{"formula": "PdCu3Zn", "sg": "C2/m", "xc": "r²SCAN", "imaginary part of the interband dielectric function at 0.5 eV": 43, "imaginary part of the interband dielectric function at 0.75 eV": 9.7, "imaginary part of the interband dielectric function at 1 eV": 16, "imaginary part of the interband dielectric function at 1.25 eV": 20, "imaginary part of the interband dielectric function at 1.5 eV": 13, "imaginary part of the interband dielectric function at 2 eV": 9.5}
{"formula": "NaGaSiO4", "sg": "P63", "xc": "r²SCAN", "frequency of the highest polar LO mode [cm⁻¹]": 1038}
{"formula": "CaAs2", "sg": "C2/m, #12", "xc": "HSE", "remark": "doubtful: it includes the strain energy of another functional's geometry", "relative total energy (P21/m phase taken as zero) [meV per atom]": 110.0}
{"formula": "K3NaAu2Sb2", "sg": "Pm", "xc": "GGA-PBEsol", "lowest zone-center optical phonon frequency (negative if imaginary) [cm⁻¹]": 40.58}
{"formula": "K4H3Br", "sg": "P-3m1, #164", "xc": "r2SCAN+rVV10", "calculated band gap [eV]": 3.62}
{"formula": "CuHgZnInTe4", "sg": "I-4, #82", "case": "temperature: 900, bands: hse06, carriers: holes, doping: 19", "xc": "perturbation theory (r2SCAN)", "electronic dielectric constant supplied to AMSET": 11.3}
{"formula": "Sc2IrAg", "sg": "Fm-3m", "xc": "r²SCAN", "wavelength of the dip in R(λ) [nm]": 460, "minimum reflectance of the dip [%]": 34}
{"formula": "TlCu2O2", "sg": "Imma, #74", "xc": "r²SCAN", "C11 [GPa]": 122, "C12 [GPa]": 26.0, "C13 [GPa]": 62.4, "C22 [GPa]": 81.0, "C23 [GPa]": 47.0, "C33 [GPa]": 100}
{"formula": "C8H14ClN3O4", "sg": "P-1", "xc": "r2SCAN+rVV10", "2p-projected electron count per C site in the occupied bands": 2.6, "DOS-weighted average of E − E_VBM over occupied C 2p states [eV]": -4.87, "1s-projected electron count per H site in the occupied bands": 0.6, "DOS-weighted average of E − E_VBM over occupied H 1s states [eV]": -4.81, "2p-projected electron count per O site in the occupied bands": 4.6, "DOS-weighted average of E − E_VBM over occupied O 2p states [eV]": -3.28}
{"formula": "Zr4RhAl", "sg": "I422, #97", "xc": "r²SCAN", "Zr 4d contribution to N(EF) in states per eV per Zr atom": 0.90, "Rh 4d contribution to N(EF) in states per eV per Rh atom": 0.32, "Al 3p contribution to N(EF) in states per eV per Al atom": 0.29}
{"formula": "stibnite diantimony trisulfide", "case": "neutral Sb vacancy defect, Sb-rich chemical potential, lattice site 4c, frac. coords. [0.03, 0.25, 0.17]", "xc": "r2SCAN+rVV10", "unrelaxed formation energy E_f [eV]": 4.09, "change in total magnetization [Bohr magnetons]": 1}
{"formula": "C23H29O4P", "sg": "P1, #1", "xc": "HSE", "calculated band gap [eV]": 5.25}
{"formula": "LaTiNbIr2", "sg": "I-4m2, #119", "case": "iridium-193 Mössbauer spectra", "xc": "r²SCAN", "isomeric shift of iridium referred to Ir metal [mm/s]": 2.77}
{"formula": "dimanganese trisulfate", "sg": "R-3, #148", "xc": "HSE", "calculated band gap [eV]": 1.68}
{"formula": "Y3NTe3", "sg": "P2_1/c, #14", "xc": "HSE06+SOC", "σ/τ (undoped, best-conducting axis, 900 K) [×10¹⁸ per Ω m s]": 0.00038, "σ2/τ (undoped, 900 K) [×10¹⁸ per Ω m s]": 0.00023, "lowest principal conductivity over scattering time at 900 K without doping [×10¹⁸ per Ω m s]": 0.00017}
{"formula": "Sn3Se4", "sg": "R-3m, #166", "xc": "r2SCAN+rVV10", "unscreened plasma energy of the conduction electrons [eV]": 2.51, "minimum principal-axis bare plasma energy ħω_p,min [eV]": 1.70, "energy of the lowest-lying plasmon [eV]": 1.29, "width of the transparency window above the plasmon [eV]": 0.00, "fraction of incident sunlight absorbed by an opaque specimen [%]": 54, "visible light transmission (VLT) through a 10 nm film [%]": 30}
{"formula": "RbDyO2", "sg": "R-3m, #166", "case": "N at the O position, Δμ at the growth limit of lowest defect ΔHf", "xc": "r2SCAN with HSE06 band edges", "defect formation enthalpy with the Fermi energy at midgap [eV]": 2.24}
{"formula": "FrCeAuS3", "sg": "Cmcm, #63", "xc": "r2SCAN+rVV10 shifted to the HSE06 gap", "n∞": 2.56, "ion-clamped dielectric constant": 6.57, "n(589 nm)": 3.37, "Δn (long-wavelength limit)": 0.438, "birefringence at 589 nm": 1.234, "threshold energy for direct absorption of 1 per micrometer [eV]": 1.94}
{"formula": "Ba3GaN3", "sg": "Pnma", "xc": "HSEsol", "calculated band gap [eV]": 1.90}
{"formula": "TiNb6Mo3", "sg": "P2_1/m, #11", "xc": "r²SCAN", "ρλ product along the least favorable axis [×10⁻¹⁶ Ω m²]": 11.8}
{"formula": "CaMg2Cu4", "sg": "I4/mcm, #140", "xc": "r²SCAN", "E_f [eV/atom]": -0.07}
{"formula": "CuMg14CoO16", "sg": "Pmmm, #47", "xc": "r2SCAN+U", "magnetization M [μB per atom]": 0.00}
{"formula": "CsLiCdTe2", "sg": "I-4m2", "xc": "MACE-MPA-0+D3(BJ) (machine-learned potential)", "E_f [eV/atom]": -0.88}
{"formula": "Ti2Au3Al", "sg": "P2/m, #10", "xc": "r²SCAN", "atomic volume [A^3/atom]": 16.7}
{"formula": "Cu2AsO4", "sg": "I4_1/amd, #141", "case": "(112) surface plane", "xc": "r²SCAN", "E_vac − EF [eV]": 5.50}
{"formula": "C10H16O", "sg": "P2_1, #4", "xc": "r2SCAN+rVV10", "principal component of the electric field gradient at the oxygen site [×10²¹ V/m²]": -16.8, "EFG asymmetry parameter η at the O site": 0.31, "O quadrupolar coupling constant CQ (absolute value) [MHz]": 10.4, "highest nuclear quadrupole resonance frequency of oxygen [MHz]": 3.06}
{"formula": "ZnIn2SnO6", "sg": "R3, #146", "case": "electron transport", "xc": "r2SCAN+SOC", "Seebeck coefficient (1e+18 cm⁻³ doping, 600 K) [uV/K]": -382, "Seebeck coefficient (1e+19 cm⁻³ doping, 600 K) [uV/K]": -194, "Seebeck coefficient (1e+20 cm⁻³ doping, 600 K) [uV/K]": -61}
{"formula": "CaPd2F11", "sg": "I4/mcm, #140", "xc": "r²SCAN", "C11 [GPa]": 102, "C12 [GPa]": 57.3, "C13 [GPa]": 36.1, "C33 [GPa]": 80.4, "C44 [GPa]": 21.8, "C66 [GPa]": 39.3}
{"formula": "KCu2ICl2", "sg": "P2_1/m, #11", "xc": "r2SCAN+rVV10", "electron effective mass along [100] [mₑ]": 0.33, "electron effective mass along the b axis [mₑ]": 0.44, "electron effective mass perpendicular to the ab plane [mₑ]": 0.56}
{"formula": "Ta7In", "sg": "Cmmm, #65", "case": "Hg at the In position, 16.7% Hg-doped", "xc": "optPBE-vdW", "N(E) within ~0.4 eV of EF [states/eV per atom]": 0.858}
{"formula": "In0.208Lu1.792O3", "sg": "Ia-3, #206", "case": "random substitutional alloy", "xc": "r²SCAN", "enthalpy of mixing [meV per atom]": 9.1, "regular-solution interaction parameter [eV per shared site]": 0.243, "density [g/cm^3]": 9.26, "excess volume relative to Vegard's law [%]": 0.1}
{"formula": "CdAlBiTe", "sg": "R3m", "xc": "r2SCAN+rVV10", "Δa/a0 in percent at a ΔV/V0 of 1%": 0.35, "percent change in lattice parameter c per 1% change in volume": 0.30}